DFT results

monoclinic Zn2Si2As3P (100) surface in C2, terminated by a half layer of As over ZnSi | r2SCAN | outward displacement of the outermost As atoms relative to the slab centre: 0.12 Å
hexagonal Au2Ga2Sn (10-10) surface in P6_3/mmc, terminated by a half layer of Sn over AuGa | r2SCAN | outward displacement of the outermost Sn atoms relative to the slab centre: -0.29 Å
rock-salt thorium monoarsenide (111) surface, terminated by a half layer of As over Th | r2SCAN+rVV10 | outward displacement of the outermost As atoms relative to the slab centre: -0.17 Å
hexagonal Sc5Sn3Si (10-10) surface in P6_3/mcm, terminated by Sn over Sc | r2SCAN | outward displacement of the outermost Sn atoms relative to the slab centre: -0.01 Å
HZO (100) surface in P4/nbm, terminated by 2 O over HfZr | r2SCAN | outward displacement of the outermost O atoms relative to the slab centre: -0.11 Å
ZnSeO4·H2O in C2/c, (010) surface, ending in half a plane of Zn over 2 O | r2SCAN | outward displacement of the outermost Zn atoms relative to the slab centre: -1.43 Å
spinel Cu2GeO4 (112) surface in I4_1/amd, terminated by a half layer of O over a half layer of Cu, a half layer of O and O | r2SCAN | outward displacement of the outermost O atoms relative to the slab centre: -0.10 Å
orthorhombic Cu2AuGa (010) surface in Pmmn, terminated by a half layer of AuGa over 2 Cu | r2SCAN | outward displacement of the outermost Au atoms relative to the slab centre: -0.12 Å | outward displacement of the outermost Ga atoms relative to the slab centre: -0.14 Å